Simulation summary

[PET-OMat-S (machine-learned potential)] CdRh2 (space group Fd-3m, #227): unit cell volume (Z = 8) = 399.4 Å³, volume per atom = 16.64 Å³
[AM05] CsCl-type TiFe: unit cell volume (Z = 1) = 24.74 Å³